{"compound": "Hf3Ti2MoN6", "space_group": "Pm", "method": "PET-OMat-S (machine-learned potential)", "unit cell volume [Å³]": 129.3, "number of atoms in the cell": 12}